Simulation summary

[r2SCAN, from the optical spectrum] LiPo4Te3 (space group No. 152), wavelength: 633, thickness: 10: plasma energy of the free electrons = 5.29 eV
[r²SCAN] Pt6CuGa (space group No. 225): permittivity at 633 nm (ε1) = -3.4, permittivity at 633 nm (ε2) = 26
[r²SCAN] MgZn3Al12 (space group No. 123): resistivity times mean free path along worst axis = 7.82 ×10⁻¹⁶ Ω m²
[r2SCAN+rVV10] C3H5N5O2 (space group No. 15): energy above hull = 235 meV/atom, cohesive energy = 4.57 eV/atom, density = 1.73 g/cm³
[HSE06+SOC] CaMgS2 (space group No. 166), conduction-band electrons: Seebeck coefficient at 600 K (doping 1e+18 per cm³) = -591 μV/K, Seebeck coefficient at 600 K (doping 1e+19 per cm³) = -393 μV/K, Seebeck coefficient at 600 K (doping 1e+20 per cm³) = -204 μV/K, Seebeck coefficient at 600 K (doping 1e+21 per cm³) = -65 μV/K
[r²SCAN] CaAcTcN4 (space group No. 11): energy above hull = 0.0 meV/atom, cohesive energy = 5.41 eV/atom, density = 6.03 g/cm³, formation energy with spin-orbit coupling = -0.977 eV/atom
[r2SCAN (on a learned potential's structures, which DFT didn't relax again where its forces were small, with any size correction from that potential's own relaxations)] monoclinic Gd2O3: migration barrier for interstitial Cu along the easiest path = 0.31 eV
[r²SCAN] Sr3Zn2Sn3 (space group No. 63), 119Sn Mössbauer effect: mean isomer shift against CaSnO3 or SnO2 = 1.93 mm/s